First-principles data

Task: estimate the derived from r2SCAN and from the RPA on formation and cohesion (on r2SCAN's orbitals) result for PtIn2 in Fm-3m.
Answer: absolute difference between the RPA and DFT formation energies 0.07 eV atom⁻¹